Ru(0001) on LaAlO3(10−10) (rhombohedral perovskite structure) by r²SCAN+rVV10 (remark: this method failed a lab check: a work of adhesion's change between two substrates) -> W_sep 1.15 J/m2, work of adhesion (capped at twice the metal surface energy) 1.15 J/m2, Young's contact angle 130 degrees
La2TeO6 (P321) by DFT (r2SCAN) -> density 5.95 g/cc, signed distance to the hull of all other phases (positive above) 29 meV atom⁻¹, energy of cohesion 5.73 eV per atom
Mn2(HPO3)F2 (Pnma) by r²SCAN+U and HSE06 -> highest polar longitudinal optical phonon frequency 2547 1/cm
C28H36S2 (P-1) by r²SCAN+rVV10 -> energy above the ground-state hull 76 meV atom⁻¹, energy of cohesion 4.74 eV per atom, density 1.31 g/cc
C12H8Br2S (Pc) by r²SCAN+rVV10 -> energy above the ground-state hull 215 meV atom⁻¹, energy of cohesion 5.02 eV per atom, density 2.06 g/cc
CeAuBr6 (C2/m) by r²SCAN+rVV10 -> Néel temperature 32 K, magnetic transition temperature from mean-field theory (MFT) 47 K, T_CW -34 K, total magnon bandwidth W_mag 28 meV
YScAu4Zn2 (R-3m) by DFT (r2SCAN) -> free-carrier plasma energy without interband screening 5.94 eV, minimum unscreened ħω_p over polarizations 4.88 eV, energy of the lowest plasmon mode 12.05 eV, plasmonic FOM (−Re ε/Im ε) at 633 nm 0.87, total solar absorptance of an opaque surface 30 %, fraction of daylight transmitted by a 10-nm-thick film 38 %
AlAs0.0625Sb0.9375/GaSb on GaSb(110) by HSE06 + SOC -> conduction band lineup (second layer measured from the first layer) -0.413 eV, valence band lineup (first layer measured from the second layer) -0.475 eV, calculated energy gap of the first layer 1.481 eV, calculated energy gap of the second layer 0.593 eV
Cs2NpV3F12 (R-3m) by r²SCAN+U -> magnetization M 0.67 μB per atom
Ni6Zn5Si (Immm) by DFT (r2SCAN) -> mean Ni Bader volume 11.8 Å³, mean Zn Bader volume 11.1 Å³, mean Si Bader volume 11.1 Å³
Zn2Pt19Ag15 (P1), close dopant pair by hybrid DFT (HSE06) -> density of states within about 0.4 eV of the Fermi energy 0.503 states/eV per atom
MgSbO2F (P21/m), under uniaxial strain of +2% in the [001] direction by r²SCANh -> calculated minimum direct energy gap 4.866 eV
Mg4MnTe4Se (I-4) by r²SCAN+rVV10 -> m_h* (ab plane) 3.7 mₑ, hole effective mass along the c axis 1.9 mₑ
In7GaP8 (F-43m) by r²SCAN+rVV10 -> specific heat (300 K) 0.321 J/(g K)
NiPtS2 (Pmna) by DFT (r2SCAN) -> ΔE_f -0.48 eV per atom
SrRu4P3 (P4/mmm) by DFT (r2SCAN) -> V/N 16.6 Å³/atom
Ca2Ge(001) deposited on ScTaO4(010) by r²SCAN+rVV10 -> W_sep 1.10 J/m2, minimum interfacial distance 2.37 Å, dipole potential step across the interface -0.30 eV
C12H14Cl2N6O4 (P-1) by r²SCAN+rVV10 -> hole effective mass m_h* at 13° from the (001) normal 18 mₑ
C10H14Cu2N4O8 (P-1) by r²SCAN+rVV10 -> mean Cu Bader volume 11.8 Å³, mean C Bader volume 8.6 Å³, mean O Bader volume 16.1 Å³, mean N Bader volume 11.8 Å³, mean H Bader volume 3.5 Å³
Al(110) deposited on BAsO4(100) by r²SCAN+rVV10 -> minimum interfacial distance 1.74 Å, dipole potential step across the interface -1.10 eV
Bi2ZnO5 (Pbca) by DFT (r2SCAN) -> effective mass of holes in the a direction 3.3 mₑ, hole effective mass along the c axis 7.2 mₑ, m_h* (∥ b) 27 mₑ
BiScO3(010) deposited on CuGaS2(101) by r²SCAN+rVV10 -> W_sep 1.16 J/m2, minimum interfacial distance 1.83 Å
Ta3Ru3Cu4 (P3m1) by DFT (r2SCAN) -> ΔE_f 0.27 eV per atom
MnAl5 (Pmma) by DFT (r2SCAN) -> magnetization M 0.00 μB per atom